{"compound": "Ta0.5Sb1.5O5", "space_group": "#15", "system": "random solid solution", "method": "DFT (r2SCAN)", "mean nearest neighbour distances (Ta–O) [Å]": 2.00, "mean nearest neighbour distances (Sb–O) [Å]": 2.00}
{"compound": "Hg4CdAs2I4", "space_group": "#4", "method": "r2SCAN+rVV10 shifted to the HSE06 gap", "calculated onset above band gap [eV]": 0.24, "onset of direct absorption at 10 per μm [eV]": 2.91, "direct absorption at 589 nm [per μm]": 3.1, "efficiency of an ideal solar cell 0.5 μm thick by direct absorption [%]": 22.2}